DD-r2SCANH run on CuK3C4N4 (R3c), neutral Va_C (3-fold site), simulation box of 48 atoms finished: computed E_gap (HOMO-LUMO) = 5.704 eV, total magnetic moment per cell = 2 Bohr magnetons, highest spin magnetic moment among all atomic sites = 1.336 Bohr magnetons
hybrid DFT (HSE06) run on PtZrS3Te (P3m1), As_S (site 3 of 3), with 8.33% arsenic finished: computed E_gap (HOMO-LUMO) = 0.000 eV
r2SCAN+D3(BJ)-ATM run on SnHgCu2S4 (I-42m), Si_S, with 6.25% silicon finished: computed E_gap (HOMO-LUMO) = 0.000 eV
DFT (PBEsol) run on clinoenstatite-type MgGeO3, Au_Mg (site 2 of 2), with 12.5% gold finished: computed E_gap (HOMO-LUMO) = 0.330 eV
B3LYP run on Li2O (Fm-3m), Sn_Li, 1 in every 16 substituted finished: computed E_gap (HOMO-LUMO) = 1.323 eV, total magnetic moment per cell = 0.992 Bohr magnetons, highest spin magnetic moment among all atomic sites = 0.345 Bohr magnetons
DD-r2SCANH run on Tl3TeO3F3 (R3), Zn_Tl (next to 3 F and 3 O), 1 in every 9 substituted finished: computed E_gap (HOMO-LUMO) = 2.164 eV, total magnetic moment per cell = 1 Bohr magnetons, highest spin magnetic moment among all atomic sites = 0.293 Bohr magnetons
vdW-DF3-opt2 run on ordered Sn0.375Ge0.0625Si0.5625 (Cm), Pb_Si (site 8 of 9), 1 in every 27 substituted finished: computed E_gap (HOMO-LUMO) = 0.000 eV
DFT (r2SCAN) run on Sn5Se4 (P21/c), neutral Se interstitial, 36-atom cell finished: computed E_gap (HOMO-LUMO) = 0.000 eV